Computed values

Crystal; Symmetry; System; Method; Remark; Result; experiment
(NH4)3Ga2(PO4)3; C2/c; (20-1) surface, ending in O over O, O and 3 H, from the bulk band edges; HSE06; -; valence band maximum below the vacuum level 8.57 eV; -
LiCuSi; Pnma; -; r²SCAN; -; "ρ 3.89 g/cc; energy relative to competing phases 64 meV atom⁻¹; cohesive energy per atom 3.54 eV atom⁻¹; N(EF) 0.23 per eV per atom"; -
KMg3Pd(AsO4)3; #15; -; r²SCAN; -; "minimum As–O interatomic distance 1.67 Å; minimum Pd–O interatomic distance 2.02 Å; minimum Mg–O interatomic distance 2.03 Å; minimum K–O interatomic distance 2.66 Å"; -
Ba2PdZn4Ge3; #115; -; r²SCAN; -; "Ba 5d PDOS at EF (states/eV/Ba atom) 0.29; Pd 4d PDOS at EF (states/eV/Pd atom) 0.17; Zn 3d PDOS at EF (states/eV/Zn atom) 0.012; Ge 4s PDOS at EF (states/eV/Ge atom) 0.017; Ge 4p PDOS at EF (states/eV/Ge atom) 0.41"; -
rhombohedral MoB2; -; migration of the B vacancy, path: the easiest; r2SCAN on a learned potential's paths; -; diffusion barrier 1.06 eV; -
Cu3GaAl2Se6; #5; -; r2SCAN + SOC; The undoped crystal's own electrons and holes change the coefficient by 10 μV/K or more up to 10¹⁸ per cm³ at 900 K, and the second set's often at heavier doping and lower temperature too. Those values hang on the gap, and on giving electrons and holes the same relaxation time. r2SCAN usually makes a gap too narrow. HSE06 gives these bands a gap of 1.87 eV; "thermoelectric power of the undoped crystal at 600 K -701 μV K⁻¹; thermoelectric power of the undoped crystal at 900 K -480 μV K⁻¹"; -
CuFe2O4; #91; -; r2SCAN+U; -; "ΔE_hull 43 meV atom⁻¹; ρ 5.37 g/cc"; CuFe2O4 (spinel): density = 5.42 g/cm³ (293 K)
La4Ag2AuGa; #166; -; r²SCAN; -; "shear modulus of elasticity 19.5 GPa; tensile modulus 52.6 GPa; Poisson's ratio (μ) 0.35; ρ 7.90 g/cc; bulk modulus of elasticity 59.5 GPa; universal anisotropy index A^U 0.44"; -
RhAsSe; #198; -; HSE06; -; "calculated smallest valence-to-conduction band separation at the same k-point 1.95 eV; bandgap calculated with spin–orbit coupling (SOC) 1.49 eV"; -
CaZn7O8; #156; -; PBEsol; -; bulk modulus B0 133 GPa; -
CaFI/WS2 heterobilayer; -; -; HSE06 with r2SCAN's spin-orbit shift; -; "calculated Eg(WS2) 2.04 eV; calculated Eg(CaFI) 5.25 eV"; -
Ag4(SeO3)Se; P213; -; HSE06; -; calculated electronic band gap 1.24 eV; -
In5NP4; #44; -; PBEsol; -; lowest ω_opt(Γ) (< 0 if imaginary) 51.93 cm^-1; -
K3TlPu2Se6; C2/m; -; r2SCAN+rVV10 shifted to the HSE06 gap; -; "calculated absorption onset relative to the band gap 0.05 eV; direct-transition absorption onset at α = 10 × 10⁴ cm⁻¹ 1.01 eV; α_dir(589 nm) 14 per μm; η_max of an ideal 0.5 μm thick solar cell (direct transitions only) 17.1 %"; -
Ca3Ni2Ga3; #63; -; r²SCAN; -; "unscreened plasma energy of the conduction electrons 3.43 eV; minimum unscreened plasma energy over polarizations 1.54 eV; energy of the lowest plasmon mode 12.56 eV; localised surface plasmon Q factor (−ε1/ε2) for 633 nm light 0.37; solar energy absorption of an opaque layer 36 %; T_vis of a 10 nm film 33 %"; -
Mg2NiLi; #225; -; LDA; -; calculated electronic band gap 0.00 eV; -